Computed values

* SrZrGeO<sub>5</sub> [C2/c], hole carriers: HSE06+SOC peak relaxation-time-normalized power factor at room temperature 30 ×10¹⁰ W/(m K² s), peak relaxation-time-normalized power factor at 600 K 39 ×10¹⁰ W/(m K² s), peak relaxation-time-normalized power factor at 900 K 39 ×10¹⁰ W/(m K² s)
* TaRuP [Pnma], electrons as charge carriers: HSE06+SOC peak relaxation-time-normalized power factor at room temperature 0.099 ×10¹⁰ W/(m K² s), peak relaxation-time-normalized power factor at 600 K 0.32 ×10¹⁰ W/(m K² s), peak relaxation-time-normalized power factor at 900 K 0.65 ×10¹⁰ W/(m K² s)
* MgCdTe<sub>2</sub> [P-4m2], hole carriers: HSE06+SOC peak relaxation-time-normalized power factor at room temperature 7.0 ×10¹⁰ W/(m K² s), peak relaxation-time-normalized power factor at 600 K 20 ×10¹⁰ W/(m K² s), peak relaxation-time-normalized power factor at 900 K 38 ×10¹⁰ W/(m K² s)
* RbF·H<sub>2</sub>O [Pnma], hole carriers: r2SCAN+SOC (remark: The holes are so heavy that they may hop rather than move in bands, which the calculation assumes) peak relaxation-time-normalized power factor at room temperature 7.1 ×10¹⁰ W/(m K² s), peak relaxation-time-normalized power factor at 600 K 7.1 ×10¹⁰ W/(m K² s), peak relaxation-time-normalized power factor at 900 K 6.1 ×10¹⁰ W/(m K² s)
* scheelite samarium orthovanadate, electrons as charge carriers: HSE peak relaxation-time-normalized power factor at room temperature 22 ×10¹⁰ W/(m K² s), peak relaxation-time-normalized power factor at 600 K 38 ×10¹⁰ W/(m K² s), peak relaxation-time-normalized power factor at 900 K 40 ×10¹⁰ W/(m K² s)
* hafnium pentatelluride [Cmcm], electrons as charge carriers: HSE06+SOC peak relaxation-time-normalized power factor at room temperature 76 ×10¹⁰ W/(m K² s), peak relaxation-time-normalized power factor at 600 K 150 ×10¹⁰ W/(m K² s), peak relaxation-time-normalized power factor at 900 K 190 ×10¹⁰ W/(m K² s)
* Bi<sub>3</sub>TaO<sub>7</sub> [C222<sub>1</sub>], hole carriers: r2SCAN+SOC peak relaxation-time-normalized power factor at room temperature 15 ×10¹⁰ W/(m K² s), peak relaxation-time-normalized power factor at 600 K 19 ×10¹⁰ W/(m K² s), peak relaxation-time-normalized power factor at 900 K 19 ×10¹⁰ W/(m K² s)
* La<sub>3</sub>MoN<sub>5</sub> [I4/mcm], hole carriers: HSE06+SOC peak relaxation-time-normalized power factor at room temperature 29 ×10¹⁰ W/(m K² s), peak relaxation-time-normalized power factor at 600 K 67 ×10¹⁰ W/(m K² s), peak relaxation-time-normalized power factor at 900 K 93 ×10¹⁰ W/(m K² s)
* Be2SiO4 [R-3], electrons: HSE06+SOC peak relaxation-time-normalized power factor at room temperature 2.9 ×10¹⁰ W/(m K² s), peak relaxation-time-normalized power factor at 600 K 8.2 ×10¹⁰ W/(m K² s), peak relaxation-time-normalized power factor at 900 K 15 ×10¹⁰ W/(m K² s)
* InGa<sub>2</sub>AlS<sub>6</sub> [C2/c], electrons as charge carriers: r2SCAN+SOC maximum S²σ/τ at room temperature for abs(S) ≥ 100 μV/K 4.8 ×10¹⁰ W/(m K² s)
* AuNb(PO<sub>4</sub>)<sub>2</sub> [C2/m], electrons as charge carriers: HSE06+SOC peak relaxation-time-normalized power factor at room temperature 8.2 ×10¹⁰ W/(m K² s), peak relaxation-time-normalized power factor at 600 K 26 ×10¹⁰ W/(m K² s), peak relaxation-time-normalized power factor at 900 K 39 ×10¹⁰ W/(m K² s)
* Ti<sub>3</sub>Ni<sub>4</sub>Bi<sub>2</sub>Sb<sub>2</sub> [I-42m], electrons as charge carriers: r2SCAN+SOC (remark: The undoped crystal's own electrons and holes change the coefficient by 10 μV/K or more up to 10¹⁹ per cm³ at 600 K and up to 10²⁰ at 900 K, and the second set's often at heavier doping and lower temperature too. Those values hang on the gap, and on giving electrons and holes the same relaxation time. HSE06 gives these bands a gap of 0.63 eV) maximum S²σ/τ at room temperature for abs(S) ≥ 100 μV/K 13 ×10¹⁰ W/(m K² s)
* LB4 [I4<sub>1</sub>cd], hole carriers: r2SCAN+SOC (remark: The holes are so heavy that they may hop rather than move in bands, which the calculation assumes) peak relaxation-time-normalized power factor at room temperature 8.8 ×10¹⁰ W/(m K² s), peak relaxation-time-normalized power factor at 600 K 7.2 ×10¹⁰ W/(m K² s), peak relaxation-time-normalized power factor at 900 K 5.8 ×10¹⁰ W/(m K² s)
* BaLaGaS<sub>4</sub> [P2<sub>1</sub>/m], electrons as charge carriers: HSE06+SOC peak relaxation-time-normalized power factor at room temperature 3.3 ×10¹⁰ W/(m K² s), peak relaxation-time-normalized power factor at 600 K 9.2 ×10¹⁰ W/(m K² s), peak relaxation-time-normalized power factor at 900 K 16 ×10¹⁰ W/(m K² s)
* Ba<sub>2</sub>SrTeO<sub>6</sub> [R-3], electrons as charge carriers: HSE06+SOC peak relaxation-time-normalized power factor at room temperature 2.7 ×10¹⁰ W/(m K² s), peak relaxation-time-normalized power factor at 600 K 9.0 ×10¹⁰ W/(m K² s), peak relaxation-time-normalized power factor at 900 K 20 ×10¹⁰ W/(m K² s)
* monocalcium gallate [Ama2], electrons as charge carriers: HSE06+SOC peak relaxation-time-normalized power factor at room temperature 2.6 ×10¹⁰ W/(m K² s), peak relaxation-time-normalized power factor at 600 K 7.1 ×10¹⁰ W/(m K² s), peak relaxation-time-normalized power factor at 900 K 13 ×10¹⁰ W/(m K² s)